Calculated properties

compound	symmetry	functional	remark	result	experiment
CuPd2Mg3	P4/mmm, no. 123	DFT-HSE06	-	lowest zone-centre optic mode frequency (negative when imaginary) 87.79 cm-1	-
ordered Mg0.25Hg0.5Zn0.25Te	R3m, no. 160	DFT-r2SCAN	-	formation enthalpy -0.48 eV atom⁻¹	-
YCuS2	P-421m	DFT-r2SCAN	-	effective mass of electrons in the (001) plane 0.65 m0; electron effective mass along [001] 0.31 m0	-
tetragonal V3B2(100)/tetragonal GeO2(110) stack	-	r2SCAN+rVV10 with HSE06 band edges	this method failed a lab check: a barrier's change between two metals on one substrate	Ec − EF at the interface 0.247 eV; EF − Ev at the interface 3.50 eV	-
InAg7Ba2	P-4m2, no. 115	DFT-r2SCAN	-	barium electric field gradient (Vzz) -3.17 ×10²¹ V/m²; Ba quadrupolar asymmetry parameter ηQ 0.24; magnitude of CQ(Ba) 18.1 MHz; highest NQR transition frequency for Ba 9.12 MHz; indium electric field gradient (Vzz) -7.28 ×10²¹ V/m²; In quadrupolar asymmetry parameter ηQ 0.00	-
K2HgC4N4	Fd-3m, no. 227	revPBE+D3	-	formation enthalpy 0.05 eV atom⁻¹	formation enthalpy = -32.2 kJ/mol, or -0.0303 eV/atom
Tb2O3	P-3m1	DFT-r2SCAN	-	effective mass of electrons in the (001) plane 0.74 m0; electron effective mass along [001] 1.0 m0	-
SrAsS3	P1, no. 1	r2SCAN+rVV10	-	stiffness coefficient c44 18.9 GPa; stiffness coefficient c55 8.7 GPa; stiffness coefficient c66 4.5 GPa; stiffness coefficient c14 1.7 GPa; stiffness coefficient c15 -0.7 GPa; stiffness coefficient c16 -0.1 GPa	-